Computed values

Q: What does r2SCAN give for BaFe2P2 (I4/mmm) (no spin)?
A: The theoretical density is 5.82 g/cc, the atomization energy per atom is 4.36 eV atom⁻¹ and the density of states at the Fermi level is 0.501 per eV per atom.

Task: estimate the PBEsol result for YNiGe (#194).
Answer: theoretical density 6.897 g/cc, mean NN distance 2.592 angstrom, a 4.151 angstrom, c-axis length 7.108 angstrom and Ge-site bond length averaged over the 3 nearest neighbours 2.396 angstrom

Q: What does r2SCAN+rVV10 give for a-Hf0.51La0.24Nb0.2Zr0.05O1.98 (remark: a learned potential made the glass)?
A: The density (d) is 7.138 g/cc, the elastic modulus (E) is 91.888 GPa, the mean cationic coordination number ⟨CN⟩ is 6.310, the bond length averaged over all bonds is 2.187 angstrom and the formation energy E_f is -3.547 eV atom⁻¹.

Q: What does r2SCAN give for Na5B2P3O13 (#4)?
A: The theoretical density is 2.71 g/cc.
In the lab, Na5B2P3O13 (P21) shows a density of 2.68 g/cm³.

Task: estimate the r2SCAN+rVV10 result for Nb2NiAl3 (#166).
Answer: theoretical density 6.11 g/cc, atomization energy per atom 5.50 eV atom⁻¹ and density of states at the Fermi level 0.542 per eV per atom

Q: What does r2SCAN give for InAlN2 (Pmc21)?
A: The theoretical density is 5.52 g/cc and the atomization energy per atom is 4.72 eV atom⁻¹.

Q: What does r2SCAN give for Hf2NbAl (#225)?
A: The theoretical density is 10.23 g/cc, the signed distance to the hull of all other phases (positive above) is 107 meV atom⁻¹, the atomization energy per atom is 5.85 eV atom⁻¹ and the density of states at the Fermi level is 0.84 per eV per atom.

Task: estimate the r2SCAN+rVV10 result for gamma-nitrogen (N).
Answer: theoretical density 1.15 g/cc, signed distance to the hull of all other phases (positive above) -47 meV atom⁻¹ and atomization energy per atom 4.83 eV atom⁻¹
In experiments on N (solid, P63/mmc), the cohesive energy is 4.94 eV per atom (at melting point). In experiments on N2 (solid, Pa-3), the density is 1.026 g/cm³ (solid at low temperature).

Task: estimate the r2SCAN result for Ga4O3 (#15).
Answer: theoretical density 5.14 g/cc, signed distance to the hull of all other phases (positive above) 23 meV atom⁻¹, atomization energy per atom 4.33 eV atom⁻¹ and density of states at the Fermi level 0.05 per eV per atom

Q: What does r2SCAN give for Li2TaNbO6 (#146)?
A: The theoretical density is 6.05 g/cc, the signed distance to the hull of all other phases (positive above) is 2 meV atom⁻¹ and the atomization energy per atom is 6.33 eV atom⁻¹.

Q: What does r2SCAN give for Sc2AsS (#141)?
A: The theoretical density is 4.27 g/cc, the signed distance to the hull of all other phases (positive above) is 0 meV atom⁻¹, the atomization energy per atom is 5.35 eV atom⁻¹ and the density of states at the Fermi level is 0.38 per eV per atom.

Task: estimate the r2SCAN+rVV10 result for amorphous Ge27Te31S22Se20 (remark: a learned potential made the glass).
Answer: density (d) 4.340 g/cc, elastic modulus (E) 17.994 GPa, CN_avg 2.567, bond length averaged over all bonds 2.444 angstrom and formation energy E_f -0.124 eV atom⁻¹

Q: What does r2SCAN+rVV10 give for WB31N32 (#5)?
A: The theoretical density is 2.69 g/cc and the atomization energy per atom is 6.84 eV atom⁻¹.

Task: estimate the r2SCAN result for Cs2CaBr4 (#139).
Answer: theoretical density 3.57 g/cc, signed distance to the hull of all other phases (positive above) 2 meV atom⁻¹ and atomization energy per atom 3.45 eV atom⁻¹

Task: estimate the r2SCAN result for LuZnGaO4 (#160).
Answer: theoretical density 7.42 g/cc, signed distance to the hull of all other phases (positive above) 40 meV atom⁻¹ and atomization energy per atom 5.44 eV atom⁻¹

Task: estimate the r2SCAN result for half-Heusler HfIrBi (F-43m).
Answer: theoretical density 14.57 g/cc, signed distance to the hull of all other phases (positive above) -3 meV atom⁻¹, atomization energy per atom 5.96 eV atom⁻¹ and density of states at the Fermi level 0.00 per eV per atom

Q: What does r2SCAN+rVV10 give for amorphous Hf65Zr35 oxynitride with 39% N (remark: a learned potential made the glass)?
A: The density (d) is 8.368 g/cc, the elastic modulus (E) is 161.307 GPa, the mean cationic coordination number ⟨CN⟩ is 5.986, the bond length averaged over all bonds is 2.137 angstrom and the formation energy E_f is -2.880 eV atom⁻¹.

Q: What does r2SCAN give for Ni0.4Fe0.36B0.17C0.07 amorphous alloy (remark: a learned potential made the glass)?
A: The density (d) is 7.721 g/cc, the CN_avg is 11.7, the bond length averaged over all bonds is 2.408 angstrom and the formation energy E_f is 0.0412 eV atom⁻¹.

Q: What does r2SCAN+U give for Mg3FeO4 (Pm-3m)?
A: The theoretical density is 4.18 g/cc and the signed distance to the hull of all other phases (positive above) is 19 meV atom⁻¹.

Q: What does r2SCAN+rVV10 give for a-Ge0.07Se0.68S0.25 (remark: a learned potential made the glass)?
A: The mass per unit volume is 3.69 g/cc.

Task: estimate the r2SCAN result for Zr4V2CH (#227) (spin-restricted).
Answer: theoretical density 6.48 g/cc, atomization energy per atom 5.44 eV atom⁻¹ and density of states at the Fermi level 0.936 per eV per atom

Task: estimate the r2SCAN+rVV10 result for amorphous silicon boron aluminum zirconium oxynitride (B/(Si+B+Al+Zr) = 0.23, Al/(Si+B+Al+Zr) = 0.13, Zr/(Si+B+Al+Zr) = 0.05, N/(N+O) = 0.58) (remark: a learned potential made the glass).
Answer: density (d) 2.816 g/cc, elastic modulus (E) 153.219 GPa, mean cationic coordination number ⟨CN⟩ 3.887, bond length averaged over all bonds 1.707 angstrom and formation energy E_f -1.788 eV atom⁻¹

Task: estimate the r2SCAN+U result for Cs2CoReO6 (#1).
Answer: theoretical density 4.69 g/cc and signed distance to the hull of all other phases (positive above) 107 meV atom⁻¹

Q: What does r2SCAN+rVV10 give for a-In0.83Si0.17O1.58 (remark: a learned potential made the glass)?
A: The mass per unit volume is 6.19 g/cc.